| crystal | space group | theory | remark | result |
|---|---|---|---|---|
| Ti2WAl | Fm-3m | r²SCAN | - | unit-cell volume (16 atoms) 254.5 Å³ |
| HfZrTaSe6 | Cm | HSE06+D3(BJ) | - | unit-cell volume (18 atoms) 402.1 Å³ |
| KLa2NbO6 | C2/m | r2SCAN+D3(BJ) | - | unit-cell volume (Z = 4) 624.4 Å³; volume per atom 15.61 Å³ |
| tetragonal V4Rh4Zn3In | I4mm | GGA-PBEsol | - | unit-cell volume (24 atoms) 333.3 Å³; volume per atom 13.89 Å³ |
| tetragonal gallium vanadate | I-4 | r²SCAN | - | unit-cell volume (12 atoms) 233.4 Å³ |
| Hf3TiIr2Al16 | I4mm | r2SCAN+D3(BJ)-ATM | - | unit-cell volume 722.8 Å³; number of formula units Z 2; volume per atom 16.43 Å³ |
| Ge3S3Se2Te | P3m1 | rVV10 | - | unit-cell volume 206.1 Å³; number of formula units Z 1 |
| trigonal Cu2InGaO4 | P-3m1 | r²SCAN | - | unit-cell volume 98.75 Å³; number of atoms in the cell 8 |
| monoclinic Pd2TeS3 | P21 | MACE-MPA-0 (machine-learned potential) | - | unit-cell volume 227.3 Å³; number of atoms in the cell 12; volume per atom 18.94 Å³ |
| α-beryllium sulfate | - | r2SCANh | - | unit-cell volume 139.2 Å³; number of formula units Z 2 |
| monoclinic Hf3TiS3Se5 | Pm | r2SCAN+rVV10 | - | unit-cell volume 281.5 Å³; number of formula units Z 1 |
| PdAuSnSb | P3m1 | SevenNet-l3i5 (machine-learned potential) | - | unit-cell volume 89.66 Å³; number of atoms in the cell 4 |
| orthorhombic Hf4CoNi3Si4 | Pmm2 | HISS | - | unit-cell volume (12 atoms) 193.0 Å³ |
| rhombohedral NaCoCrF6 | R3 | GGA-PBE | - | unit-cell volume (hexagonal axes) 351.8 Å³; number of formula units Z 3; volume per atom 13.03 Å³ |
| rhombohedral ZnPb3S4 | R-3m | GGA-PBEsol | - | unit-cell volume (hexagonal axes, 24 atoms) 551.4 Å³ |
| RuFeAl2 | P4/mmm | GGA-PBE | - | unit-cell volume (4 atoms) 51.42 Å³ |
| orthorhombic Pt2HfSi | Cmcm | r²SCAN | - | unit-cell volume 254.2 Å³; number of formula units Z 4 |
| I-AuBr | I41/amd | SevenNet-0 (machine-learned potential) | - | unit-cell volume 522.9 Å³; number of atoms in the cell 16 |
| rhombohedral MgCd2Sn2Se5 | R-3m | SevenNet-l3i5 (machine-learned potential) | - | unit-cell volume (hexagonal axes) 743.4 Å³; number of formula units Z 3 |
| cubic HfGe | Fm-3m | r²SCAN | - | unit-cell volume (8 atoms) 158.7 Å³ |
| orthorhombic V5B6 | Pmma | r²SCAN | - | unit-cell volume 189.9 Å³; number of atoms in the cell 22 |
| Gd3Sc2Al3O12 | P1 | r²SCAN | - | unit-cell volume (20 atoms) 213.8 Å³ |
| monoclinic Au2CuInSn4 | P2/m | GGA-PBEsol | - | unit-cell volume (8 atoms) 182.9 Å³ |
| rhombohedral ScIrAl4GeSi | R3m | r²SCAN | - | unit-cell volume (hexagonal axes) 435.8 Å³; number of formula units Z 3 |
| rhombohedral HfNbC2 | R-3m | GGA-PBE | - | unit-cell volume (hexagonal axes) 142.3 Å³; number of atoms in the cell 12 |
| hexagonal K3Na3TcAs3O | P63mc | r²SCAN | - | unit-cell volume (22 atoms) 583.9 Å³; volume per atom 26.54 Å³ |
| rhombohedral Mn3FeSi4 | R3 | PET-OMat-S (machine-learned potential) | - | unit-cell volume (hexagonal axes, 24 atoms) 272.5 Å³ |
| trigonal In5BAs4Sb2 | P3m1 | HISS | - | unit-cell volume (12 atoms) 331.8 Å³ |
| tetragonal SrNi2As2 | I4/mmm | AM05 | doubtful: it relaxed to a cell whose proportions differ from the given one's by over 8% | unit-cell volume 171.4 Å³; number of atoms in the cell 10 |
| orthorhombic barium metasilicate | - | r²SCAN | - | unit-cell volume 321.6 Å³; number of formula units Z 4 |
| tetragonal Ta5NbSi4 | P4/m | HSE | - | unit-cell volume 156.2 Å³; number of formula units Z 1 |
| rhombohedral LiAgF2 | R-3m | LDA | - | unit-cell volume (hexagonal axes) 123.9 Å³; number of formula units Z 3 |